Simulation summary

When CaSnS2 in P21/m is calculated with r²SCAN+rVV10, the mean electron effective mass is 0.22 m_e.
When WMo2S6 in P-6m2 is calculated with r²SCAN+rVV10, the mean electron effective mass is 0.72 m_e.